DFT results

At the r2SCAN+rVV10 level, tetragonal GdSbTe [P4/nmm] shows a cohesive energy of the solid of 4.51 eV/atom, a theoretical density of 7.95 g cm⁻³ and a spin-orbit-corrected formation energy per atom of -1.316 eV/atom.

At the r2SCAN level, orthorhombic Y2ZrNi2 [Immm] shows a cohesive energy of the solid of 4.92 eV/atom and a theoretical density of 6.12 g cm⁻³.

According to r2SCAN+rVV10, RbUTeSe [R3m] has a cohesive energy of the solid of 4.41 eV/atom, a theoretical density of 6.17 g cm⁻³ and a spin-orbit-corrected formation energy per atom of -1.369 eV/atom.

At the AFQMC level, trigonal InGaSSe [P3m1] shows a cohesive energy of the solid of 3.435 eV/atom.